* nickel silicide (Ni5Si) (Cm): r²SCAN energy of formation -0.2 eV per atom
* Ag2CuRu (P4mm): MACE-MPA-0 (machine-learned potential) energy of formation 0.3 eV per atom
* Rh2Si (P-6), no spin: r²SCAN energy of formation -0.7 eV per atom
* Sr-Pd-Ag compound SrPd4Ag (F-43m): GAM energy of formation -0.3 eV per atom
* potassium copper sulfide (K3CuS2) (I4_132): r²SCAN energy of formation -1.0 eV per atom
* Ta-Pt-In compound Ta6PtIn (Pm-3): r²SCAN energy of formation -0.2 eV per atom
* Cd4S2SeTe (C2/m): PET-OMat-S (machine-learned potential) energy of formation -0.4 eV per atom
* LiHSeO3 (P2_12_12_1): r²SCAN energy of formation -1.3 eV per atom [expt.: LiHSeO3 (phase not stated): formation enthalpy -817.85 kJ/mol (single crystal, 298.15 K, solution calorimetry)]
* La-Pt-Cu-Ag compound La4Pt2CuAg5 (Fmm2): BEEF-vdW energy of formation -0.5 eV per atom
* lanthanum nickel tin arsenide (LaNi2SnAs) (P4/nmm): r²SCAN energy of formation -0.7 eV per atom
* BaGdO6I (P312): GGA-PBEsol energy of formation -2.0 eV per atom
* Nb-Ag compound Nb5Ag2 (I4/mmm): PET-OMat-S (machine-learned potential) energy of formation 0.1 eV per atom